Within PET-OMat-S (machine-learned potential), monoclinic In2Al4NP5 (#8) is found to have a unit cell volume (24 atoms) of 495.2 Å³ and a volume per atom of 20.63 Å³.
Within revPBE, rhombohedral YAlN2 (#166) is found to have a unit cell volume (hexagonal axes) of 140.7 Å³, a number of atoms in the cell of 12 and a volume per atom of 11.73 Å³.
Within PET-MAD-S 1.6 (machine-learned potential), Mo3N (P-6m2) is found to have a unit cell volume of 51.79 Å³ and a number of formula units Z of 1.
Within DFT-HSE06, orthorhombic MgHgZnS3 (#44) is found to have a unit cell volume of 273.0 Å³, a number of formula units Z of 2 and a volume per atom of 22.75 Å³.
Within DFT-PBEsol, tetragonal WMoGe (#119) is found to have a unit cell volume (Z = 4) of 199.7 Å³ and a volume per atom of 16.64 Å³.
rhombohedral GeBi6Te10 (#166) was studied in GFN1-xTB (tight binding), where its unit cell volume (hexagonal axes, Z = 3) equals 1495 Å³ and its volume per atom equals 29.31 Å³.
tetragonal BaCaZr2O6 (#123) was studied in MACE-MPA-0 (machine-learned potential), where its unit cell volume equals 149.0 Å³ and its number of formula units Z equals 1.
Within DFT-PBEsol, hexagonal LaCuSn (#194) is found to have a unit cell volume (6 atoms) of 144.5 Å³.
orthorhombic Sn3Si (#44) was studied in DFT-PBEsol, where its unit cell volume (16 atoms) equals 487.5 Å³ and its volume per atom equals 30.47 Å³.
Within DFT-PBEsol, tetragonal Hf2GaSb3 (#115) is found to have a unit cell volume of 129.2 Å³ and a number of atoms in the cell of 6.
Within MACE-MPA-0+D3(BJ) (machine-learned potential), stannite-type Cu2HgGeS4 is found to have a unit cell volume (16 atoms) of 314.6 Å³.
cubic Zn6MnO8 (#225) was studied in SevenNet-l3i5 (machine-learned potential), where its unit cell volume equals 638.6 Å³ and its number of atoms in the cell equals 60.